First-principles data

## Cu3Au-type Cu3Pt
DFT (PBEsol) results
average volume per atom: 12.4 Å³/atom